We ran r2SCAN+rVV10 on Rb3Ag2CaBr9 [P-3m1] and found that its field gradient Vzz (Ag) is -0.58 ×10²¹ V/m², its field gradient's asymmetry (Ag) is 0.00, its field gradient Vzz (Ca) is -0.54 ×10²¹ V/m², its field gradient's asymmetry (Ca) is 0.00, its quadrupole coupling size (Ca) is 0.537 MHz and its highest NQR line (Ca) is 0.115 MHz.
We ran r²SCAN on YMg2Au4Sn [R-3m] and found that its field gradient Vzz (Sn) is 7.02 ×10²¹ V/m² and its field gradient's asymmetry (Sn) is 0.00.
When CaAgSeBr [R3̄m] is calculated with r2SCAN+rVV10, the field gradient Vzz (Ag) is -0.63 ×10²¹ V/m², the field gradient's asymmetry (Ag) is 0.00, the field gradient Vzz (Ca) is 0.73 ×10²¹ V/m², the field gradient's asymmetry (Ca) is 0.00, the quadrupole coupling size (Ca) is 0.719 MHz and the highest NQR line (Ca) is 0.154 MHz.
When Ca₅Mg₄Ag [P4/mmm] is calculated with r²SCAN, the field gradient Vzz (Ag) is -1.77 ×10²¹ V/m² and the field gradient's asymmetry (Ag) is 0.00.
We ran r2SCAN+rVV10 on BaLaAgTe₃ [Cmcm] and found that its field gradient Vzz (La) is 2.01 ×10²¹ V/m², its field gradient's asymmetry (La) is 0.44, its quadrupole coupling size (La) is 10.0 MHz and its highest NQR line (La) is 2.10 MHz.
We ran r²SCAN on MgNiIn₄ [Cmcm] and found that its field gradient Vzz (Mg) is 1.54 ×10²¹ V/m², its field gradient's asymmetry (Mg) is 0.04, its quadrupole coupling size (Mg) is 7.39 MHz, its highest NQR line (Mg) is 2.22 MHz, its field gradient Vzz (Ni) is -0.88 ×10²¹ V/m² and its field gradient's asymmetry (Ni) is 0.67.
When Mg₂RhGa₆ [P3̄m1] is calculated with r²SCAN, the field gradient Vzz (Ga) is -4.90 ×10²¹ V/m², the field gradient's asymmetry (Ga) is 0.57, the quadrupole coupling size (Ga) is 20.3 MHz and the highest NQR line (Ga) is 10.7 MHz.
When CsLa2CuSe3S [Cmcm] is calculated with r2SCAN+rVV10, the field gradient Vzz (Cs) is -4.10 ×10²¹ V/m², the field gradient's asymmetry (Cs) is 0.76, the quadrupole coupling size (Cs) is 0.340 MHz, the highest NQR line (Cs) is 0.068 MHz, the field gradient Vzz (La) is -1.73 ×10²¹ V/m² and the field gradient's asymmetry (La) is 0.86.
We ran r2SCAN+U on orthorhombic NH₄MnF₃ and found that its field gradient Vzz (N) is -0.25 ×10²¹ V/m², its field gradient's asymmetry (N) is 0.91, its quadrupole coupling size (N) is 0.121 MHz, its highest NQR line (N) is 0.119 MHz, its field gradient Vzz (Mn) is 1.48 ×10²¹ V/m² and its field gradient's asymmetry (Mn) is 0.03.
We ran r²SCAN on Sr₃Au₄Al₄ [I4̄3m] and found that its field gradient Vzz (Sr) is -6.25 ×10²¹ V/m², its field gradient's asymmetry (Sr) is 0.00, its quadrupole coupling size (Sr) is 46.1 MHz, its highest NQR line (Sr) is 7.68 MHz, its field gradient Vzz (Al) is -0.62 ×10²¹ V/m² and its field gradient's asymmetry (Al) is 0.00.
We ran r²SCAN on Y₃PdGa₃Si₂ [P6̄2m] and found that its field gradient Vzz (Ga) is -6.18 ×10²¹ V/m², its field gradient's asymmetry (Ga) is 0.05, its quadrupole coupling size (Ga) is 25.6 MHz, its highest NQR line (Ga) is 12.8 MHz, its field gradient Vzz (Si) is -4.63 ×10²¹ V/m² and its field gradient's asymmetry (Si) is 0.00.
When HfTiNbPt [P4mm] is calculated with r²SCAN, the field gradient Vzz (Hf) is 6.54 ×10²¹ V/m², the field gradient's asymmetry (Hf) is 0.00, the quadrupole coupling size (Hf) is 533 MHz, the highest NQR line (Hf) is 114 MHz, the field gradient Vzz (Ti) is 1.39 ×10²¹ V/m² and the field gradient's asymmetry (Ti) is 0.00.